{"formula": "Gd3MgPdCd2Ga2", "sg": "Amm2", "xc": "r2SCAN meta-GGA", "magnetic moment [μB per atom]": 2.49}
{"formula": "cubic spinel Zn2GeO4", "sg": "Fd-3m", "xc": "r2SCAN meta-GGA", "highest phonon frequency [cm-1]": 768, "mean phonon frequency [cm-1]": 354, "Debye temperature of the mean phonon frequency [K]": 679, "widest phonon gap [cm-1]": 136, "zero point energy [meV/atom]": 65.8, "isochoric specific heat at 298 K [J/(g K)]": 0.503}
{"formula": "LaMoPO", "sg": "P4/nmm", "xc": "r2SCAN meta-GGA", "field gradient Vzz (La) [×10²¹ V/m²]": -1.39, "field gradient's asymmetry (La)": 0.00, "quadrupole coupling size (La) [MHz]": 6.93, "highest NQR line (La) [MHz]": 1.48, "field gradient Vzz (Mo) [×10²¹ V/m²]": 1.03, "field gradient's asymmetry (Mo)": 0.00}
{"formula": "Cu3O4", "sg": "P21/c", "xc": "r2SCAN meta-GGA", "calculated band gap [eV]": 0.00}
{"formula": "RbCd7Tl3In3Sb13", "sg": "R3m", "xc": "r2SCAN+rVV10", "bulk modulus [GPa]": 38}
{"formula": "ZrNb2Mo2", "sg": "Cmcm", "xc": "r2SCAN meta-GGA", "mean Bader basin volume (Zr) [Å³]": 14.7, "mean Bader basin volume (Nb) [Å³]": 17.0, "mean Bader basin volume (Mo) [Å³]": 20.0}
{"formula": "KRbLaYTe4", "sg": "P2/m", "case": "(001)-plane biaxial strain: +0.8%", "xc": "HSE06 hybrid DFT", "lowest optical phonon at the zone centre (negative if imaginary) [cm⁻¹]": 47.28}
{"formula": "Sr5Ag2Sn", "sg": "I4/mcm", "xc": "r2SCAN meta-GGA", "remark": "metallic, and in good metals electrons carry most of the heat", "bulk over shear modulus": 1.95, "longitudinal sound speed [km/s]": 3.19, "transverse sound speed [km/s]": 1.76, "mean sound speed [km/s]": 1.96, "Debye temperature [K]": 177, "minimum lattice thermal conductivity [W/(m K)]": 0.34}
{"formula": "AlTiB2O6", "sg": "C2/c", "xc": "r2SCAN+U", "calculated least direct gap [eV]": 2.26}
{"formula": "La3MnS6", "sg": "Cmc21", "xc": "r2SCAN+rVV10", "mean Bader basin volume (La) [Å³]": 21.2, "mean Bader basin volume (Mn) [Å³]": 13.2, "mean Bader basin volume (S) [Å³]": 30.4}
{"formula": "Na3YI6", "sg": "C2", "xc": "r2SCAN+rVV10", "formation energy [eV per atom]": -1.52}
{"formula": "NiGa2Te4", "sg": "P1", "xc": "r2SCAN+rVV10", "plasma frequency [eV]": 0.81, "rms Fermi velocity [×10⁵ m/s]": 2.73, "resistivity times mean free path [×10⁻¹⁶ Ω m²]": 230, "lowest plasma frequency [eV]": 0.32, "highest plasma frequency [eV]": 1.17, "resistivity times mean free path along best axis [×10⁻¹⁶ Ω m²]": 127}
{"formula": "W3CrB4", "sg": "Amm2", "xc": "r2SCAN meta-GGA", "calculated band gap with spin-orbit coupling [eV]": 0.00}
{"formula": "ordered W0.5Mo0.5Te0.5Se0.5S", "sg": "P3m1", "xc": "r2SCAN+rVV10", "formation energy [eV per atom]": -0.63}
{"formula": "hexagonal Mn3Ge", "sg": "P63/mmc", "xc": "r2SCAN+DMFT at 600 K with a fixed double counting, paramagnetic, from the conductivity under 0.5 eV", "plasma energy of the conductivity under 0.5 eV by DMFT [eV]": 3.68}
{"formula": "Ba3IrO6", "sg": "C2/m", "xc": "r2SCAN meta-GGA", "mean Bader charge (Ba) [e]": 1.57, "mean Bader charge (Ir) [e]": 2.29, "mean Bader charge (O) [e]": -1.17}